First-principles data

compound	symmetry	system	theory	remark	result
Au₂CuIn	I4̄m2	-	DFT (r2SCAN)	-	nearest neighbours (Au–Cu) 2.84 Å; nearest neighbours (Au–In) 2.84 Å
C₁₅H₁₆AgN₃O₃S	P1̄	-	r²SCAN+rVV10	-	mean Bader charge (Ag) 0.57 e; mean Bader charge (C) 0.34 e; mean Bader charge (O) -1.27 e; mean Bader charge (N) -1.33 e; mean Bader charge (H) 0.13 e; mean Bader charge (S) 0.07 e
Ti₅Te₄/Si(100)	-	-	r²SCAN with HSE06 band edges	this method failed its lab check	electron barrier 0.39 eV; hole barrier 0.73 eV
I4/mmm Pt2Si(112) on I41/amd TaBO4(100)	-	-	r²SCAN+rVV10	-	shortest distance across 1.80 Å; interface dipole 0.206 eV
Pd5InBi2	I4/mmm	-	DFT (r2SCAN)	-	resistivity times mean free path along worst axis 16.9 ×10⁻¹⁶ Ω m²
Zr₄N	P2/m	(201̄) slab	DFT (r2SCAN)	-	surface energy 1.9 J/m²
MgRhCd	P21/c	-	DFT (r2SCAN)	-	energy of formation -0.3 eV per atom
C15H10N2OS	P-1	-	r²SCAN+rVV10	-	energy of formation 0.0 eV per atom
In₃GaO₆	R3̄	point defect Oᵢ	r²SCAN with HSE06 band edges	-	unpaired electrons (charge +1) 1; unpaired electrons (charge 0) 0.00; unpaired electrons (charge -2) 0.00
V₂O₃ (divanadium trioxide)	P1̄	-	r²SCAN+U and HSE06	-	highest polar longitudinal frequency 820 cm-1
Ba2NdSbO6	R-3	Sb on Nd's site, in the growth that favours it most	r²SCAN with HSE06 band edges	-	formation energy with Fermi level in mid gap 0.46 eV
Cs₃CePu₂Se₆	C2/m	-	r²SCAN+rVV10	-	magnetisation 0.31 T
WNi₃Pt₄	I4/mmm	-	DFT (r2SCAN)	-	net moment 0.0 μB per atom
Y₂AgAl₈	P4/mmm	-	DFT (r2SCAN)	-	plasma frequency 4.71 eV; rms Fermi velocity 7.15 ×10⁵ m/s; resistivity times mean free path 17.2 ×10⁻¹⁶ Ω m²; lowest plasma frequency 3.19 eV; highest plasma frequency 5.30 eV; resistivity times mean free path along best axis 14.2 ×10⁻¹⁶ Ω m²
TlGeSbBr₆	P312	-	SCAN+rVV10	-	volume 35 Å³ per atom
chalcopyrite GaAlAs₂	-	for T = 600 K	DFT (r2SCAN)	-	cubic forces at classical thermal displacements percent of harmonic 23; four phonon percent of heat carrying phonons scattering 16; tunnelling percent of conductivity 1
NbSn	I4/mmm	uniaxially strained by +1.6% along [001], zero transverse strain	DFT (r2SCAN)	-	density of states within about 0.2 eV of the Fermi level 0.683 states/eV per atom; mean Fermi velocity 3.626 10⁵ m/s; energy relative to the unstrained cell 3.156 meV/atom; uniaxial stress, positive in tension 2.996 GPa
PbMnO(BO₃)	Pnma	for T = 600 K	r²SCAN+U	-	frequency below which heat is carried in 100 nm grains (50%) 49 cm-1; frequency below which heat is carried in 100 nm grains (90%) 314 cm-1
NiRhCuSb	F4̄3m	-	DFT (r2SCAN)	-	nearest neighbours (Ni–Cu) 2.63 Å; nearest neighbours (Ni–Sb) 2.63 Å; nearest neighbours (Rh–Cu) 2.63 Å
BaSrMn₂O₅	P4/mmm	-	r²SCAN+U shifted to the HSE06 gap	-	refractive index at 589 nm (across c) 2.32; refractive index at 589 nm (along c) 2.13
FePt(001) (P4/mmm)/As₂Te₃(201) (C2/m) contact	-	-	r²SCAN+rVV10 with HSE06 band edges	this method failed a lab check: a barrier's change between two metals on one substrate	electron barrier 0.275 eV; hole barrier 0.390 eV
Li₅GaS₄	P2₁/m	-	DFT (r2SCAN)	-	mean electron mass 0.54 electron masses
LaAgSe₂	Pm	-	r²SCAN+rVV10	-	field gradient Vzz (Ag) 16.7 ×10²¹ V/m²; field gradient's asymmetry (Ag) 0.21; field gradient Vzz (La) -2.93 ×10²¹ V/m²; field gradient's asymmetry (La) 0.30; quadrupole coupling size (La) 14.6 MHz; highest NQR line (La) 3.10 MHz
Y₂Co₂In	Immm	-	PET-OMat-S (machine-learned potential)	-	volume 20 Å³ per atom
Zr₃TiC₂Sb₂	P3m1	-	DFT (r2SCAN)	-	states at the Fermi level per eV per atom of its element (Zr 4d) 0.59; states at the Fermi level per eV per atom of its element (Ti 3d) 1.04; states at the Fermi level per eV per atom of its element (C 2p) 0.095; states at the Fermi level per eV per atom of its element (Sb 5s) 0.025; states at the Fermi level per eV per atom of its element (Sb 5p) 0.56
Tl3OBr	P63/mmc	-	r²SCAN+rVV10	-	shear modulus 12.7 GPa; Young's modulus 33.4 GPa; Poisson ratio 0.31; density 8.88 g/cm³; hydrostatic bulk modulus 29.2 GPa; universal anisotropy index 0.75
VMoB₃	Cmcm	-	hybrid DFT (HSE06)	-	calculated band gap 0.0 eV
MnCoAl₂	P4/mmm	-	r²SCAN + SOC	-	spin magnetisation 0.47 T
Sr₂Ca₂NiCo₃	Pm	2:2 superlattice	DFT (PBEsol)	-	energy of formation 0.2 eV per atom
AuRu(PO4)2	P-1	-	hybrid DFT (HSE06)	-	calculated band gap 1.8 eV
Ba₆Sb₃O₂	I4/mmm	(001) slab	DFT (r2SCAN)	-	surface energy 0.2 J/m²
InGaN₂	R3̄m	(101̄0) in-plane biaxial strain of +1.6%	DFT (PBEsol)	doubtful	static permittivity 88